First-principles data

monoclinic Zn3Mg3SSe2Te3 (Pm, monoclinic) | LDA | volume of the unit cell (12 atoms) 315.9 Å³
rhombohedral GaCo4 (R-3m, rhombohedral) | r2SCAN | cell volume (hexagonal axes, Z = 3) 170.9 Å³ | volume per atom 11.39 Å³
Pb2SSe (P3m1) | PET-MAD-S 1.6 (machine-learned potential) | unit cell volume 137.9 Å³ | number of formula units Z 1 | volume per atom 34.48 Å³
trigonal AlYScN3 (P3m1, trigonal) | PW91 | cell volume V 68.96 Å³ | number of formula units Z 1
hexagonal Hg2La (P63/mmc, hexagonal) | r2SCAN | conventional cell volume 311.0 Å³ | number of atoms in the cell 12
triclinic ZnCdMg2S4 (P1, triclinic) | PBEsol (remark: doubtful: it relaxed to a cell whose proportions differ from the given one's by over 8%) | unit-cell volume 531.1 Å³ | number of formula units Z 3
trigonal Al3PAs2 (P3m1, trigonal) | GFN1-xTB (tight binding) | volume of the unit cell (6 atoms) 129.1 Å³
rhombohedral TlNa2PBr6 (R-3, rhombohedral) | optPBE-vdW | cell volume V (hexagonal axes, 30 atoms) 996.4 Å³ | volume per atom 33.21 Å³
trigonal GaPbSiH (P3m1, trigonal) | PET-OMat-S (machine-learned potential) (remark: doubtful: it relaxed to a cell whose proportions differ from the given one's by over 8%) | unit cell volume 79.78 Å³ | number of atoms in the cell 4
Ge5Si3C2 (Cm) | PBE | unit-cell volume 350.7 Å³ | number of atoms in the cell 20
tetragonal CdK2GeTe4 (I-42m, tetragonal) | MACE-MPA-0 (machine-learned potential) | unit-cell volume 572.2 Å³ | number of atoms in the cell 16
alpha-AlLi3H6 | r2SCAN+rVV10 | cell volume (hexagonal axes) 515.4 Å³ | number of atoms in the cell 60
PdAu3Ga6 (P3m1) | PBEsol | cell volume (10 atoms) 182.5 Å³
tetragonal W2ZrTa3 (P4/mmm, tetragonal) | r2SCAN | cell volume V (Z = 1) 108.0 Å³ | volume per atom 18.00 Å³
CrF2 (P42/mmc) | r2SCAN+U | volume of the conventional unit cell (Z = 4) 615.8 Å³
HfNbC (Pmn21) | r2SCAN | volume of the unit cell 90.96 Å³ | number of formula units Z 2